Calculated properties

Ca₂CuSi (R3m); r2SCAN+rVV10; slope of ln(magnetic moment) vs. ln(volume): -5.74; modulus of hydrostatic compression: 32.1 GPa
LiAsO₃ (C2/c), (110) facet, outermost layer O, subsurface Li, from the bulk band edges; r2SCAN; surface electron affinity: 4.48 eV